Simulation summary

With r2SCAN, we obtain for diindium triselenide(11$\bar{2}$0) [R3m, #160] a γ$_{surf}$ of 0.39 J/m2. Calculations on Cs$_3$AlO$_3$(100) [P2$_1$/c, #14] with r2SCAN yield a γ$_{surf}$ of 0.20 J/m2. Calculations on Cs$_2$Zn$_3$S$_4$(112) [Ibam, #72] with r2SCAN+rVV10 yield a γ$_{surf}$ of 0.49 J/m2. With PET-OMat-S (machine-learned potential), we obtain for the (101) surface of MnFe2Al3 [P4/mmm] (5.4 Å film) a γ$_{surf}$ of 2.05 J/m2. With r2SCAN+rVV10, we obtain for Ga(NO$_2$)(NO$_3$)$_4$(101) [I$\bar{4}$, #82] (remark: perhaps lowered by a distortion) a γ$_{surf}$ of 0.22 J/m2. Calculations on CuGaCr$_4$Se$_8$(311) [F$\bar{4}$3m, #216] with r2SCAN yield a γ$_{surf}$ of 0.61 J/m2. With r2SCAN, we obtain for Ir$_2$Ni(001) [I4/mmm, #139] (10.8 Å thick film) a γ$_{surf}$ of 3.21 J/m2. Calculations on Sr$_6$Rh$_2$Ag(10$\bar{1}$0) [P$\bar{3}$1m, #162] (12.7 Å thick film) with HSE06 (remark: doubtful: it includes the strain energy of another functional's geometry) yield a γ$_{surf}$ of 0.57 J/m2. Calculations on SrLa$_4$Si$_3$O$_{13}$(0001) [P6$_3$, #173] with r2SCAN (remark: may be polar) yield a γ$_{surf}$ of 1.75 J/m2. Calculations on Y$_3$NiIn$_2$Ga$_3$(10$\bar{1}$0) [P$\bar{6}$2m, #189] (18.4 Å thick film) with r2SCAN yield a γ$_{surf}$ of 0.97 J/m2. With r2SCAN+rVV10, we obtain for K$_2$GeSe$_4$(100) [P2$_1$/c, #14] a γ$_{surf}$ of 0.17 J/m2. With r2SCAN, we obtain for the (11-2) surface of SrLaO2(O2) [Cm] (remark: may be polar) a γ$_{surf}$ of 0.63 J/m2.